With HSE06, we obtain for AuRbKBr3F (Pm, no. 6) a lowest q = 0 optical phonon frequency ν_opt (minus sign if imaginary) of 42.54 1/cm.